First-principles data

Crystal, Symmetry, Functional, Bulk modulus K [GPa]
orthorhombic Pt3Co4Fe, No. 71, DFT (r2SCAN), 222